Simulation summary

Formula & System & Method & Remark & Result \\
\hline
a-La$_{0.4}$O$_{0.6}$ & substitutional carbon on the oxygen site & HSE06 & this method missed its lab check; a learned potential made the glass & standard deviation over sites of the vertical level above valence band (charge +2 to +1) 0.09 eV; standard deviation over sites of the vertical level above valence band (charge +1 to +2) 0.09 eV; standard deviation over sites of the vertical level above valence band (charge +1 to 0) 0.26 eV; standard deviation over sites of the vertical level above valence band (charge 0 to +1) 0.24 eV; standard deviation over sites of the vertical level above valence band (charge -1 to 0) 0.27 eV; standard deviation over sites of the vertical level above valence band (charge -1 to -2) 0.20 eV \\
a-Al$_{0.25}$Hf$_{0.125}$O$_{0.625}$ & substitutional calcium on the hafnium site & HSE06 & this method missed its lab check; a learned potential made the glass & standard deviation over sites of the vertical level above valence band (charge -1 to -2) 0.27 eV \\